DFT results

According to r²SCAN+U and HSE06, monoclinic Sr2V3O9 (No. 14) has an electronic permittivity of 3.86, an ionic permittivity of 9.53, a refractive index of 1.96, a birefringence of 0.042, a reflectance below the gap of 0.106 and an electronic polarisability of 21.6 Å³ per formula unit.
At the DFT (LDA) level, tetragonal FeCuS (No. 129) shows a formation energy of -0.23 eV/atom.
According to r²SCAN+rVV10 with HSE06 band edges, Rb2HgO2(001) grown on BaSnO3(100), fit 2 has a valence offset (film less substrate) of 1.08 eV and a conduction offset (film less substrate) of 1.89 eV.
According to PBEsol+D3, cubic RbMgCl3 (biaxially strained by +1% in the (110) plane) has a lowest optical phonon at the zone centre (negative if imaginary) of 78.57 cm⁻¹.
According to DFT-HSE06, a hydrogen monovacancy (V_H) in cubic SrMgNiH4 (No. 198) (site 4a: 0.93 0.93 0.93) (remark: further charges may be stable) has a transition level above valence band (+1/0) of 1.27 eV, a transition level below conduction band (+1/0) of 1.52 eV, a transition level above valence band (0/-1) of 2.09 eV and a transition level below conduction band (0/-1) of 0.71 eV.
At the DFT-r2SCAN level, cubic MgPdCuGa (No. 216) (remark: metallic, and in good metals electrons carry most of the heat) shows a bulk over shear modulus of 3.22, a longitudinal sound speed of 4.71 km/s, a transverse sound speed of 2.21 km/s, a mean sound speed of 2.48 km/s, a Debye temperature of 304 K and a minimum lattice thermal conductivity of 0.86 W/(m K).
According to DFT-r2SCAN, monoclinic SrLaPd (No. 12) has a resistivity times mean free path along worst axis of 46.0 ×10⁻¹⁶ Ω m².
At the DFT-r2SCAN level, monoclinic Y4NiS3 (No. 13) shows a shear modulus of 47 GPa and a Young's modulus of 119 GPa.
At the r²SCAN+rVV10 level, tetragonal AgMg2AlTe4 (No. 121) shows a net magnetic moment of 0.00 μB/atom.
According to DFT-r2SCAN, triclinic RuP3 (No. 2) (calculated at 300 K) has a lattice thermal conductivity (a) of 35 W/(m K), a lattice thermal conductivity (b) of 33 W/(m K) and a lattice thermal conductivity (c) of 30 W/(m K).
At the DFT-r2SCAN level, rhombohedral NH4PbCl3 (No. 146) shows an energy above hull of 24 meV/atom, a cohesive energy of 3.20 eV/atom, a density of 3.13 g/cm³ and a formation energy with spin-orbit coupling of -0.850 eV/atom.
At the r²SCAN+U level, triclinic CaNiP2O7 (No. 2) shows an energy above hull of 6 meV/atom and a density of 3.65 g/cm³.
At the r²SCAN+rVV10 level, an As2Te3(001)/BaMg2Bi2(10-11) stack shows a work of separation of 0.50 J/m² and a shortest distance across of 2.90 Å.
According to DFT-r2SCAN, tetragonal Sc2IrGe2 (No. 127) has a nearest neighbours (Ge–Ge) of 2.50 Å, a nearest neighbours (Ir–Ge) of 2.51 Å and a nearest neighbours (Sc–Ge) of 2.71 Å.
At the DFT-HSE06 level, the tungsten–vacancy complex (W_In–V_In) in bixbyite In2O3 (remark: the host may rearrange around W_In–v_In(+3); shallow levels aren't counted) shows a highest stable charge of 3 e.
According to DFT-r2SCAN, orthorhombic Y3CoSi2 (No. 62) has a site moments (Co) of -1.06 μB.